Computed values

Formula, Symmetry, Case, Method, Remark, Surface energy per unit area [J/m²]
AgC3ON3, Pbca, (110) surface, DFT-r2SCAN, -, 0.27
InGeSbO6(110) surface, No. 102, terminated by 2 O over O, DFT-r2SCAN, -, 1.18
Ca2Zn3Ge, Pmc21, "(110) surface, 3.8 Å film", DFT (LDA), doubtful: it includes the strain energy of another functional's geometry, 1.56
Ag3CuIn(100) surface, No. 62, 3.5-Å-thick slab, DFT-PBEsol, -, 1.15
tetragonal NaNbO3(111) surface, No. 127, -, DFT-r2SCAN, -, 1.05
GdBiCr2O6(100) surface, No. 26, -, DFT-r2SCAN, may be polar, 1.38
Ta2Os4ZnSn(201) surface, No. 123, -, DFT-r2SCAN, -, 2.82
Mg2TaN3(100) surface, No. 36, 5.1-Å-thick slab, DFT-PBEsol, -, 1.30